Simulation summary

* CrRuAs (space group Pnma): r²SCAN ⟨V_Bader⟩(Cr) 11.5 Å³, ⟨V_Bader⟩(Ru) 16.6 Å³, ⟨V_Bader⟩(As) 16.4 Å³
* C11H14BCoF4 (space group Cc): r²SCAN+rVV10 ⟨V_Bader⟩(Co) 9.4 Å³, ⟨V_Bader⟩(B) 1.0 Å³, ⟨V_Bader⟩(C) 10.7 Å³, ⟨V_Bader⟩(H) 6.0 Å³, ⟨V_Bader⟩(F) 15.8 Å³
* BiCl6HgTl (space group P-31c): r²SCAN+rVV10 ⟨V_Bader⟩(Tl) 32.7 Å³, ⟨V_Bader⟩(Bi) 20.5 Å³, ⟨V_Bader⟩(Hg) 19.8 Å³, ⟨V_Bader⟩(Cl) 33.4 Å³
* CoSi3Sm (space group I4mm): r²SCAN ⟨V_Bader⟩(Sm) 17.0 Å³, ⟨V_Bader⟩(Co) 14.8 Å³, ⟨V_Bader⟩(Si) 15.9 Å³
* In3Na3O8Sn (space group R-3m): r²SCAN ⟨V_Bader⟩(Na) 8.3 Å³, ⟨V_Bader⟩(In) 12.1 Å³, ⟨V_Bader⟩(Sn) 10.0 Å³, ⟨V_Bader⟩(O) 15.7 Å³
* C15Os5Tb12 (space group P-62m): r²SCAN ⟨V_Bader⟩(Tb) 16.2 Å³, ⟨V_Bader⟩(Os) 21.9 Å³, ⟨V_Bader⟩(C) 13.6 Å³
* Cs3CuSn4 (space group Pmmn): r²SCAN ⟨V_Bader⟩(Cs) 43.7 Å³, ⟨V_Bader⟩(Cu) 23.0 Å³, ⟨V_Bader⟩(Sn) 45.6 Å³
* C22H18Cl4O4 (space group C2/m): r²SCAN+rVV10 ⟨V_Bader⟩(C) 8.7 Å³, ⟨V_Bader⟩(H) 6.1 Å³, ⟨V_Bader⟩(O) 15.4 Å³, ⟨V_Bader⟩(Cl) 28.8 Å³
* Cu4Ga2Zr3 (space group C2/m): r²SCAN ⟨V_Bader⟩(Zr) 14.7 Å³, ⟨V_Bader⟩(Cu) 16.3 Å³, ⟨V_Bader⟩(Ga) 18.0 Å³
* Au5BaIn2 (space group Pnma): r²SCAN ⟨V_Bader⟩(Ba) 26.5 Å³, ⟨V_Bader⟩(Au) 24.1 Å³, ⟨V_Bader⟩(In) 18.1 Å³
* Mg6In3Al (space group P-3m1): r²SCAN ⟨V_Bader⟩(Mg) 13.7 Å³, ⟨V_Bader⟩(In) 36.0 Å³, ⟨V_Bader⟩(Al) 35.3 Å³
* Cr3GaNa4O8 (space group R-3m): r²SCAN+U ⟨V_Bader⟩(Na) 7.5 Å³, ⟨V_Bader⟩(Ga) 7.2 Å³, ⟨V_Bader⟩(Cr) 7.8 Å³, ⟨V_Bader⟩(O) 12.8 Å³
* Ni2PtSr (space group R-3m): r²SCAN ⟨V_Bader⟩(Sr) 19.8 Å³, ⟨V_Bader⟩(Ni) 15.7 Å³, ⟨V_Bader⟩(Pt) 26.5 Å³
* B2F10HY (space group P2_1/m): r²SCAN ⟨V_Bader⟩(Y) 11.7 Å³, ⟨V_Bader⟩(B) 1.0 Å³, ⟨V_Bader⟩(H) 0.9 Å³, ⟨V_Bader⟩(F) 14.1 Å³
* Al4Fe7Zn (space group P-3m1): r²SCAN ⟨V_Bader⟩(Fe) 14.7 Å³, ⟨V_Bader⟩(Zn) 12.8 Å³, ⟨V_Bader⟩(Al) 8.6 Å³
* GdMnRbSe3 (space group Cmcm): r²SCAN+rVV10 ⟨V_Bader⟩(Rb) 28.4 Å³, ⟨V_Bader⟩(Gd) 17.3 Å³, ⟨V_Bader⟩(Mn) 14.3 Å³, ⟨V_Bader⟩(Se) 38.0 Å³
* Ir2NiSc4Zn (space group R-3m): r²SCAN ⟨V_Bader⟩(Sc) 10.3 Å³, ⟨V_Bader⟩(Ni) 18.2 Å³, ⟨V_Bader⟩(Ir) 28.3 Å³, ⟨V_Bader⟩(Zn) 17.9 Å³
* Ca2Ga2Mg2Sr (space group R-3m): r²SCAN ⟨V_Bader⟩(Sr) 23.6 Å³, ⟨V_Bader⟩(Ca) 17.3 Å³, ⟨V_Bader⟩(Mg) 13.7 Å³, ⟨V_Bader⟩(Ga) 56.6 Å³
* CsCl-type FeTi: r²SCAN ⟨V_Bader⟩(Ti) 9.4 Å³, ⟨V_Bader⟩(Fe) 16.0 Å³
* InS4Y6 (space group Cmcm): r²SCAN ⟨V_Bader⟩(Y) 17.5 Å³, ⟨V_Bader⟩(In) 43.9 Å³, ⟨V_Bader⟩(S) 27.1 Å³
* C6H8N10O10 (space group P-1): r²SCAN+rVV10 ⟨V_Bader⟩(C) 6.7 Å³, ⟨V_Bader⟩(H) 2.5 Å³, ⟨V_Bader⟩(O) 15.0 Å³, ⟨V_Bader⟩(N) 11.6 Å³
* B2Ca3GePd9 (space group P-3m1): r²SCAN ⟨V_Bader⟩(Ca) 13.2 Å³, ⟨V_Bader⟩(Pd) 20.5 Å³, ⟨V_Bader⟩(Ge) 17.5 Å³, ⟨V_Bader⟩(B) 6.6 Å³
* Rb2IrNb3O12 (space group R-3m): r²SCAN ⟨V_Bader⟩(Rb) 30.0 Å³, ⟨V_Bader⟩(Ir) 10.0 Å³, ⟨V_Bader⟩(Nb) 8.9 Å³, ⟨V_Bader⟩(O) 15.2 Å³
* orthorhombic perovskite BaHfS3: r²SCAN ⟨V_Bader⟩(Ba) 26.2 Å³, ⟨V_Bader⟩(Hf) 12.2 Å³, ⟨V_Bader⟩(S) 28.3 Å³